Computed values

Compound	Symmetry	Method	Result
Ca2Pt3Sb	R-3m	r2SCAN	platinum 5d occupation number per atom 9.2; occupied Pt 5d band center relative to the Fermi level -3.38 eV; antimony 5s occupation number per atom 1.6; occupied Sb 5s band center relative to the Fermi level -10.41 eV; antimony 5p occupation number per atom 3.7; occupied Sb 5p band center relative to the Fermi level -4.45 eV
calcium hafnium oxide	R-3	LDA	theoretical electronic band gap 4.92 eV